Calculated properties

We ran DFT (r2SCAN) on beta-gallium sesquioxide [C2/m] and found that its magnetic moment is 0.00 μB per formula unit. We ran DFT (r2SCAN) on BiMn2O6Sr [I4mm] and found that its magnetic moment is 7.0 μB per formula unit. We ran DFT (r2SCAN) on Nd2CrN2S [Pmmn] (remark: 4f moments left out) and found that its magnetic moment is 0.00 μB per formula unit. We ran DFT (r2SCAN) on austenite GaMn2Ni and found that its magnetic moment is 8.83 μB per formula unit. When nickelous nitrate [R-3] is calculated with r²SCAN+U+rVV10 (remark: the magnetic order is undecided), the magnetic moment is 2.00 μB per formula unit. When Sc5Sn3 [P6_3/mcm] is calculated with AM05, the magnetic moment is 0.00 μB per formula unit. When Ge4Ni6Sc [P-6m2] is calculated with DFT (r2SCAN), the magnetic moment is 0.00 μB per formula unit. We ran DFT (r2SCAN) on CaGe2Tc2 [I4/mmm] and found that its magnetic moment is 0.00 μB per formula unit. When BeGe3O9Ti [C2/m] is calculated with hybrid DFT (HSE06), the magnetic moment is 0.00 μB per formula unit. When V3InO6 [R3] is calculated with PW91 (remark: another spin order may be lower), the magnetic moment is 2.0 μB per formula unit. When Mn2VW [Fm-3m] is calculated with DFT (PBE), the magnetic moment is 0.00 μB per formula unit. When Ca3Rh2Bi3 [Cmcm] is calculated with r²SCAN+rVV10, the magnetic moment is 0.00 μB per formula unit.